First-principles data

Q: What does r2SCAN+rVV10 give for AuSb₃S [P2₁/m]?
A: The Fermi-level DOS projected onto Au 5d orbitals (per eV per Au atom) is 0.035, the Fermi-level DOS projected onto Sb 5s orbitals (per eV per Sb atom) is 0.016, the Fermi-level DOS projected onto Sb 5p orbitals (per eV per Sb atom) is 0.18 and the Fermi-level DOS projected onto S 3p orbitals (per eV per S atom) is 0.13.

Q: What does r²SCAN give for Y2SnN [R-3m]?
A: The Fermi-level DOS projected onto Y 4d orbitals (per eV per Y atom) is 0.41, the Fermi-level DOS projected onto Sn 5s orbitals (per eV per Sn atom) is 0.014, the Fermi-level DOS projected onto Sn 5p orbitals (per eV per Sn atom) is 0.17 and the Fermi-level DOS projected onto N 2p orbitals (per eV per N atom) is 0.028.

Task: estimate the r²SCAN result for Zr9Ni11 [I4/m].
Answer: Fermi-level DOS projected onto Zr 4d orbitals (per eV per Zr atom) 0.66 and Fermi-level DOS projected onto Ni 3d orbitals (per eV per Ni atom) 0.33

Q: What does r²SCAN give for intermetallic EuAu₂GaAl [P4/nmm]?
A: The Fermi-level DOS projected onto Eu 5d orbitals (per eV per Eu atom) is 0.66, the Fermi-level DOS projected onto Eu 4f orbitals (per eV per Eu atom) is 0.90, the Fermi-level DOS projected onto Au 5d orbitals (per eV per Au atom) is 0.11, the Fermi-level DOS projected onto Ga 4s orbitals (per eV per Ga atom) is 0.059, the Fermi-level DOS projected onto Ga 4p orbitals (per eV per Ga atom) is 0.59 and the Fermi-level DOS projected onto Al 3p orbitals (per eV per Al atom) is 0.48.

Q: What does r²SCAN give for intermetallic Ba₂Ag₃Sn [Fmmm]?
A: The Fermi-level DOS projected onto Ba 5d orbitals (per eV per Ba atom) is 0.46, the Fermi-level DOS projected onto Ag 4d orbitals (per eV per Ag atom) is 0.040, the Fermi-level DOS projected onto Sn 5s orbitals (per eV per Sn atom) is 0.040 and the Fermi-level DOS projected onto Sn 5p orbitals (per eV per Sn atom) is 1.07.

Q: What does r²SCAN give for intermetallic Sc₂Ni₃IrSn₄ [P4̄m2]?
A: The Fermi-level DOS projected onto Sc 3d orbitals (per eV per Sc atom) is 0.89, the Fermi-level DOS projected onto Ni 3d orbitals (per eV per Ni atom) is 0.37, the Fermi-level DOS projected onto Ir 5d orbitals (per eV per Ir atom) is 0.56, the Fermi-level DOS projected onto Sn 5s orbitals (per eV per Sn atom) is 0.026 and the Fermi-level DOS projected onto Sn 5p orbitals (per eV per Sn atom) is 0.28.

Task: estimate the r²SCAN result for palladium chromium selenide (Pd₃CrSe₄) [P4̄3m].
Answer: Fermi-level DOS projected onto Pd 4d orbitals (per eV per Pd atom) 0.79, Fermi-level DOS projected onto Cr 3d orbitals (per eV per Cr atom) 0.72 and Fermi-level DOS projected onto Se 4p orbitals (per eV per Se atom) 0.74

Q: What does r²SCAN give for tantalum zinc carbide (Ta₂ZnC) [P6₃/mmc]?
A: The Fermi-level DOS projected onto Ta 5d orbitals (per eV per Ta atom) is 0.39, the Fermi-level DOS projected onto Zn 3d orbitals (per eV per Zn atom) is 0.010 and the Fermi-level DOS projected onto C 2p orbitals (per eV per C atom) is 0.027.

Task: estimate the r²SCAN result for barium platinum tin silicide (Ba₂Pt₆SnSi) [C2/m].
Answer: Fermi-level DOS projected onto Ba 5d orbitals (per eV per Ba atom) 0.15, Fermi-level DOS projected onto Pt 5d orbitals (per eV per Pt atom) 0.18, Fermi-level DOS projected onto Sn 5s orbitals (per eV per Sn atom) 0.027, Fermi-level DOS projected onto Sn 5p orbitals (per eV per Sn atom) 0.33 and Fermi-level DOS projected onto Si 3p orbitals (per eV per Si atom) 0.27

Q: What does r²SCAN give for intermetallic BaAg₂Au₉ [R3̄m]?
A: The Fermi-level DOS projected onto Ba 5d orbitals (per eV per Ba atom) is 0.35, the Fermi-level DOS projected onto Ag 4d orbitals (per eV per Ag atom) is 0.022 and the Fermi-level DOS projected onto Au 5d orbitals (per eV per Au atom) is 0.083.

Task: estimate the r²SCAN result for intermetallic CaNb₆Sn₆ [P6/mmm].
Answer: Fermi-level DOS projected onto Ca 3d orbitals (per eV per Ca atom) 0.21, Fermi-level DOS projected onto Nb 4d orbitals (per eV per Nb atom) 0.59, Fermi-level DOS projected onto Sn 5s orbitals (per eV per Sn atom) 0.017 and Fermi-level DOS projected onto Sn 5p orbitals (per eV per Sn atom) 0.15

Q: What does r²SCAN give for intermetallic CaCu₂Al₂ [I4/mmm]?
A: The Fermi-level DOS projected onto Ca 3d orbitals (per eV per Ca atom) is 0.53, the Fermi-level DOS projected onto Cu 3d orbitals (per eV per Cu atom) is 0.099 and the Fermi-level DOS projected onto Al 3p orbitals (per eV per Al atom) is 0.59.

Q: What does r²SCAN give for Ni₄La₂Ge₃Sb [P4mm]?
A: The Fermi-level DOS projected onto La 5d orbitals (per eV per La atom) is 0.75, the Fermi-level DOS projected onto La 4f orbitals (per eV per La atom) is 0.082, the Fermi-level DOS projected onto Ni 3d orbitals (per eV per Ni atom) is 0.81, the Fermi-level DOS projected onto Ge 4s orbitals (per eV per Ge atom) is 0.046, the Fermi-level DOS projected onto Ge 4p orbitals (per eV per Ge atom) is 0.39 and the Fermi-level DOS projected onto Sb 5s orbitals (per eV per Sb atom) is 0.041.

Task: estimate the r²SCAN result for Ru2CrGa [Fm-3m].
Answer: Fermi-level DOS projected onto Ru 4d orbitals (per eV per Ru atom) 1.30, Fermi-level DOS projected onto Cr 3d orbitals (per eV per Cr atom) 2.71, Fermi-level DOS projected onto Ga 4s orbitals (per eV per Ga atom) 0.066 and Fermi-level DOS projected onto Ga 4p orbitals (per eV per Ga atom) 0.37

Task: estimate the r²SCAN result for MgAu5Bi [P4/mmm].
Answer: Fermi-level DOS projected onto Au 5d orbitals (per eV per Au atom) 0.080, Fermi-level DOS projected onto Bi 6s orbitals (per eV per Bi atom) 0.016 and Fermi-level DOS projected onto Bi 6p orbitals (per eV per Bi atom) 0.59

Q: What does r²SCAN give for nickel zinc silicide (Ni₃ZnSi₂) [P1]?
A: The Fermi-level DOS projected onto Ni 3d orbitals (per eV per Ni atom) is 0.35, the Fermi-level DOS projected onto Zn 3d orbitals (per eV per Zn atom) is 0.009 and the Fermi-level DOS projected onto Si 3p orbitals (per eV per Si atom) is 0.26.